{"formula": "InW2N5", "sg": "P3", "xc": "DFT-r2SCAN", "unit cell volume [Å³]": 1499, "number of formula units Z": 10}